First-principles data

r2SCAN predicts that Ca2WTeO8 (P2/c) has a conventional cell volume of 329.3 Å³ and a number of atoms in the cell of 24.

PBEsol predicts that In<sub>4</sub>AsSb<sub>3</sub> (Pmm2, No. 25) has a conventional cell volume of 263.6 Å³, a number of formula units Z of 1 and a volume per atom of 32.95 Å³.

r²SCAN+U gives Na2Fe(SO4)F3 (P21/m) a conventional cell volume (22 atoms) of 271.3 Å³.

PET-MAD-S 1.6 (machine-learned potential) predicts that Si<sub>3</sub>GeSn<sub>2</sub> (I-4m2, No. 119) has a conventional cell volume of 303.7 Å³ and a number of formula units Z of 2.

r2SCAN gives PdAu<sub>2</sub>Sn<sub>6</sub> (C2/m, No. 12) a conventional cell volume of 469.4 Å³ and a number of formula units Z of 2.

GFN1-xTB (tight binding) gives zincblende beryllium selenide a conventional cell volume (8 atoms) of 136.1 Å³.

PET-OMat-S (machine-learned potential) gives Zn<sub>3</sub>Bi (I4/mmm, No. 139) a conventional cell volume of 167.4 Å³, a number of formula units Z of 2 and a volume per atom of 20.93 Å³.

B1WC gives B4SbAs3 (P-43m) a conventional cell volume of 115.8 Å³ and a number of formula units Z of 1.